DFT results

B32 LiIn by r2SCAN => unit cell volume (16 atoms) 318.1 Å³
HgB2C8N8 (space group P-3m1) by rVV10 => unit cell volume 315.2 Å³, number of formula units Z 1, volume per atom 16.59 Å³
β-MgPd3 (space group Pm-3m) by EAM (force field) => unit cell volume (4 atoms) 64.04 Å³
Pd2AuSn2 (space group P3m1, #156) by PBEsol => unit cell volume (Z = 1) 95.80 Å³, volume per atom 19.16 Å³
rock-salt SnP (space group Fm-3m) by PBE => unit cell volume (Z = 4) 174.1 Å³, volume per atom 21.76 Å³
La2PdPtBi2 (space group P3m1, #156) by HSE06 => unit cell volume 156.5 Å³, number of formula units Z 1
Y2Ge2O7 (space group P21/c, #14) by r2SCAN => unit cell volume 616.4 Å³, number of atoms in the cell 44
Rb2Pt (space group Fm-3m) by r2SCAN (remark: doubtful: two programs disagree under PBEsol) => unit cell volume (12 atoms) 487.3 Å³, volume per atom 40.60 Å³
TiTa2Se4 (space group C2/m) by r2SCAN => unit cell volume (14 atoms) 279.3 Å³
Ba2NiGe (space group Cm, #8) by PET-OMat-S (machine-learned potential) => unit cell volume (Z = 2) 290.1 Å³
Gd3ScO (space group Pm-3m, #221) by HISS (remark: not the ground state) => unit cell volume (Z = 1) 123.7 Å³, volume per atom 24.74 Å³
Ba2LiScO4 (space group P4/mmm, #123) by MACE-MPA-0 (machine-learned potential) => unit cell volume 141.1 Å³, number of atoms in the cell 8